Calculations on the Mn-Fe-Ir-Ni compound MnFeIr$_{3}$Ni$_{3}$ (space group P$\bar{4}$m2) with PET-OMat-S (machine-learned potential) yield a unit cell volume of 100.4 Å³, a number of atoms in the cell of 8 and a volume per atom of 12.55 Å³.

With PET-MAD-S 1.6 (machine-learned potential), we obtain for bcc Na a unit cell volume (2 atoms) of 75.27 Å³.

With r²SCAN, we obtain for GeSiO$_{4}$ (space group Cc) a unit cell volume of 352.1 Å³, a number of atoms in the cell of 24 and a volume per atom of 14.67 Å³.

With r²SCAN+rVV10, we obtain for Sn$_{16}$ICl$_{8}$F$_{55}$ (space group Pm) a unit cell volume of 1342 Å³ and a number of atoms in the cell of 80.

Calculations on the Zr-Au compound Zr$_{2}$Au (space group C2/m) with r²SCAN yield a unit cell volume of 252.4 Å³ and a number of formula units Z of 4.

Calculations on TaMo (space group Cmme) with r²SCAN yield a unit cell volume of 133.8 Å³, a number of formula units Z of 4 and a volume per atom of 16.73 Å³.

Calculations on pseudobrookite-type FeTi$_{2}$O$_{5}$ with PBE yield a unit cell volume of 373.8 Å³, a number of formula units Z of 4 and a volume per atom of 11.68 Å³.

With PET-OMat-S+D3(BJ) (machine-learned potential), we obtain for RbCaH3 (space group Pm-3m) a unit cell volume of 89.72 Å³ and a number of formula units Z of 1.

Calculations on the Tl-Pb-Bi compound Tl$_{2}$PbBi (space group P4mm) with PBEsol yield a unit cell volume (Z = 1) of 120.0 Å³ and a volume per atom of 29.99 Å³.

Calculations on Ga3AlBP5 (space group R3m) with BEEF-vdW yield a unit cell volume (hexagonal axes, Z = 3) of 574.6 Å³.

With MACE-MPA-0 (machine-learned potential), we obtain for the Ni-Ti compound NiTi$_{2}$ (space group P$\bar{3}$m1) a unit cell volume (3 atoms) of 44.41 Å³.

Calculations on the Cu-Fe-Sn compound CuFe$_{2}$Sn$_{2}$ (space group Pmma) with PBE yield a unit cell volume (Z = 2) of 164.1 Å³.

Calculations on Ag4O(SeO4) (space group I-4) with r²SCAN yield a unit cell volume of 319.0 Å³ and a number of atoms in the cell of 20.

With MS-B86bl, we obtain for the Nb-Pd-Al compound NbPd$_{2}$Al (space group P4/mmm) a unit cell volume (4 atoms) of 60.14 Å³ and a volume per atom of 15.04 Å³.

With r²SCAN, we obtain for triclinic CaGe$_{2}$O$_{5}$ a unit cell volume (Z = 2) of 182.7 Å³ and a volume per atom of 11.42 Å³.

With r²SCAN, we obtain for scandium tungsten oxide (Sc$_{2}$W$_{3}$O$_{12}$) (space group Pbcn) a unit cell volume of 1250 Å³ and a number of formula units Z of 4.

Calculations on potassium tantalum arsenide (K$_{7}$TaAs$_{4}$) (space group Pmn2$_{1}$) with r²SCAN+rVV10 yield a unit cell volume of 757.9 Å³ and a number of atoms in the cell of 24.

With r²SCAN+rVV10, we obtain for RbAgPaTe3 (space group Cmcm) a unit cell volume (Z = 4) of 823.0 Å³.

Calculations on strontium cadmium palladium antimonide (Sr$_{2}$CdPd$_{4}$Sb$_{3}$) (space group P$\bar{4}$m2) with PET-OMat-S (machine-learned potential) yield a unit cell volume of 236.3 Å³ and a number of formula units Z of 1.

Calculations on calcium gallium arsenide (Ca$_{3}$GaAs$_{3}$) (space group Cmce) with r²SCAN+rVV10 yield a unit cell volume of 1392 Å³ and a number of formula units Z of 8.

Calculations on In8AlGaAs10 (space group Cm) with PET-OMAD-S (machine-learned potential) yield a unit cell volume of 1084 Å³ and a number of atoms in the cell of 40.

With r²SCAN, we obtain for CdGe$_{2}$O$_{5}$ (space group C2/c) a unit cell volume (32 atoms) of 361.9 Å³ and a volume per atom of 11.31 Å³.

With LDA, we obtain for Nb$_{4}$N$_{2}$SnS (space group P$\bar{6}$m2) a unit cell volume (Z = 1) of 112.7 Å³.

Calculations on Be$_2$AgCu$_3$ (space group Imm2) with r²SCAN yield a unit cell volume (12 atoms) of 135.7 Å³.